DFT results

We ran DFT-r2SCAN on orthorhombic V6WAl in No. 38 and found that its E_f is -0.1 eV atom⁻¹.
We ran PET-OMAD-S (machine-learned potential) on tetragonal In2AlNP2 in No. 119 and found that its GH is 40.69 GPa, its VRH Young's modulus is 105.7 GPa, its elastic stiffness constant C11 is 158.5 GPa, its elastic stiffness constant C12 is 37.23 GPa, its elastic stiffness constant C13 is 69.00 GPa and its elastic stiffness constant C33 is 121.4 GPa.
When Co5MnSe8 in F-43m (at 600 K) is calculated with DFT-r2SCAN, the size of cubic forces relative to harmonic forces in per cent for classical thermal motion is 23, the percentage contribution of four-phonon processes to the scattering of heat-carrying phonons is 7 and the off-diagonal contribution to lattice thermal conductivity in percent is 4.
We ran a dielectric-dependent hybrid + spin-orbit coupling on PbZrO3/Ba0.5Sr0.5Zr0.75Sn0.25O3 on BaSnO3(001) and found that its valence band discontinuity ΔEv (positive if higher in PbZrO3) is 1.226 eV, its calculated Eg(PbZrO3) is 3.521 eV and its calculated Eg(Ba0.5Sr0.5Zr0.75Sn0.25O3) is 5.966 eV.